First-principles data

## yttrium orthoscandate (YScO<sub>3</sub>) (No. 221)
r²SCAN results
unit cell volume (5 atoms): 63.27 Å³
volume per atom: 12.65 Å³

## YKFr<sub>2</sub>I<sub>6</sub> (No. 225)
r²SCAN results
unit cell volume (40 atoms): 2048 Å³
volume per atom: 51.21 Å³

## KMg4Bi3 (P4/mmm)
WC results
unit cell volume: 252.3 Å³
number of formula units Z: 1

## Zr3GeSi2N8 (Pm)
PET-OMAD-S (machine-learned potential) results
unit cell volume (14 atoms): 188.9 Å³